Computed values

Q: What does DFT-r2SCAN give for BaAu<sub>5</sub>In (space group No. 166)?
A: The average QTAIM charge of Ba is 1.37 e, the average QTAIM charge of Au is -0.40 e and the average QTAIM charge of In is 0.61 e.

Task: estimate the DFT-r2SCAN result for V<sub>2</sub>Co<sub>3</sub>Rh<sub>3</sub> (space group No. 47).
Answer: average QTAIM charge of V 1.19 e, average QTAIM charge of Co -0.05 e and average QTAIM charge of Rh -0.74 e

Q: What does r2SCAN+rVV10 give for RbTlS<sub>2</sub> (space group No. 140)?
A: The average QTAIM charge of Rb is 0.81 e, the average QTAIM charge of Tl is 0.91 e and the average QTAIM charge of S is -0.86 e.

Q: What does r2SCAN+U+rVV10 give for RbCaFe<sub>2</sub>Br<sub>8</sub> (space group No. 2)?
A: The average QTAIM charge of Rb is 0.88 e, the average QTAIM charge of Ca is 1.57 e, the average QTAIM charge of Fe is 1.31 e and the average QTAIM charge of Br is -0.63 e.